Q: What does r²SCAN give for Y7Pd3 (space group P63mc)?
A: The ħω_p is 1.23 eV, the Fermi-surface rms average of v_F is 1.18 ×10⁵ m/s, the λ × ρ_0 is 41.9 ×10⁻¹⁶ Ω m², the minimum unscreened plasma frequency is 1.22 eV, the maximum plasma frequency is 1.23 eV and the best-axis ρλ is 41.9 ×10⁻¹⁶ Ω m².

Task: estimate the r²SCAN result for Al2Rh2Co2MnTi (space group P-4m2, #115).
Answer: 3d-projected local density of states at the Fermi level per eV per titanium atom 0.20, 3d-projected local density of states at the Fermi level per eV per manganese atom 0.12, 3d-projected local density of states at the Fermi level per eV per cobalt atom 0.17, 4d-projected local density of states at the Fermi level per eV per rhodium atom 0.14 and 3p-projected local density of states at the Fermi level per eV per aluminum atom 0.14

Task: estimate the r²SCAN result for Cs2Mo3O12Te (space group P63, #173).
Answer: static dielectric constant 13

Task: estimate the r²SCAN+U result for KUPuBr6 (space group P-31c).
Answer: magnetic moment per atom 1.0 Bohr magnetons per atom

Q: What does HSE give for C10H12F6FeN4O6S2 (space group P-1, #2)?
A: The calculated bandgap is 3.8 eV.

Q: What does HSE12 give for MnW2Se4Te2 (space group P3m1, #156) (remark: not the ground state)?
A: The calculated bandgap is 0.0 eV.

Task: estimate the r²SCAN+rVV10 result for Rb4RuO4 (space group C2/m).
Answer: E_form -1.4 eV/atom

Q: What does r²SCAN+U give for Na5V7O14 (space group P1)?
A: The energy above hull (E_hull) is 17 meV per atom and the ρ_calc is 3.99 g/cc.

Task: estimate the HSE result for NaGeSe2 (space group P2/m).
Answer: calculated bandgap 1.1 eV

Task: estimate the r²SCAN result for InTiZrHf (space group P4/nmm, #129).
Answer: DOS at the Fermi level (SOC included) 0.97 per eV per atom

Q: What does PBEsol+SOC give for the neutral point defect V_Ge in Y2MgGeO6 (space group R-3, #148) (40-site supercell)?
A: The net spin magnetization integrated over the cell is 3.999 μB, the highest spin moment of any atom is 0.413 μB and the magnitude of the largest atomic orbital magnetic moment is 0.004 μB.

Task: estimate the r²SCAN+rVV10 shifted to the HSE06 gap result for Sr5P4 (space group Cmce, #64).
Answer: calculated onset–gap separation (E_onset − E_gap) 0.47 eV, lowest photon energy with direct absorption coefficient α_dir ≥ 10 μm⁻¹ 2.81 eV, 589 nm absorption coefficient due to k-conserving transitions 2.7 per μm and limiting efficiency of a 0.5-micrometre-thick solar cell based on the direct absorption spectrum 17.3 %

Q: What does r²SCAN+rVV10 give for phosphorus triiodide (PI3) (space group P-31m, #162)?
A: The basal-plane hole effective mass is 0.97 m₀ and the effective hole mass along the crystallographic c axis is 1.6 m₀.

Q: What does r²SCAN+rVV10 give for the (211) surface of Y4Sb3 (space group I-43d, #220) (terminated by Y over Y and Sb)?
A: The WF is 2.8 eV.

Task: estimate the r²SCAN result for Gd3WO9B (space group P63, #173).
Answer: calculated bandgap 3.7 eV

Task: estimate the r²SCAN result for ordered Hf0.5Zr0.5Sn2 (space group Amm2, #38).
Answer: imaginary part of the interband dielectric function at 3 eV 23 and imaginary part of the interband dielectric function at 5 eV 13

Q: What does r²SCAN give for CsSrSb (space group P63/mmc)?
A: The CBM effective mass is 0.38 m₀.

Task: estimate the r²SCAN with HSE06 band edges result for interstitial Y in KY3F10 (space group Fm-3m).
Answer: zero-phonon line for hole capture in charge state +2 6.47 eV, reorganization energy for hole capture by the q = +2 defect 1.32 eV, mean phonon energy ħω for hole capture at q = +2 46 meV, lower bound on the Huang–Rhys factor S for hole capture in charge state +2 28.4, classical barrier for nonradiative hole capture in charge state +2 5.06 eV and E_em (radiative h⁺ capture, initial charge +2) 5.16 eV

Task: estimate the HSE06 + SOC result for GaAs/In0.4375Al0.5625P on GaAs(110).
Answer: barrier height for holes going from GaAs to In0.4375Al0.5625P 0.796 eV, calculated bandgap of GaAs 1.30 eV and calculated bandgap of In0.4375Al0.5625P 2.20 eV

Task: estimate the r²SCAN+rVV10 result for MgCaSrSbP (space group Cmc21, #36).
Answer: B/G 1.57, longitudinal wave velocity 4.78 km/s, shear sound velocity 2.81 km/s, average acoustic velocity 3.11 km/s, T_D 304 K and κ_L,min 0.62 W m⁻¹ K⁻¹

Q: What does HSE give for HgAc2IO8 (space group C2/m, #12)?
A: The calculated bandgap is 0.0 eV.

Task: estimate the MVS result for InK2RbCl4 (space group P2/m, #10) (+0.75% (001) biaxial strain).
Answer: calculated bandgap 3.7 eV

Task: estimate the r²SCAN+rVV10 result for AgGdSe2 (space group I41md, #109).
Answer: average Bader volume of Ag 20.9 Å^3, average Bader volume of Gd 17.1 Å^3 and average Bader volume of Se 30.2 Å^3

Q: What does r²SCAN give for AuIn4Sb2As3 (space group Imm2, #44)?
A: The ρ_calc is 6.221 g/cc, the avg. NN distance r_NN is 2.628 angstrom, the length of lattice vector a is 4.452 angstrom, the lattice constant b is 21.92 angstrom, the lattice parameter c is 6.151 angstrom and the average distance from Sb to its 4 nearest neighbors is 2.792 angstrom.